Computed values

Rh3Te2 in R32 | PBEsol+DMFT | electronic specific-heat coefficient γ 8.770 mJ/(mol K²)